Simulation summary

Calculations on Co2NiPd in P4/nmm with DFT-PBEsol (remark: doubtful) yield a magnetocrystalline anisotropy per atom (positive favours an easy axis over an easy plane) of -0.025 meV/atom.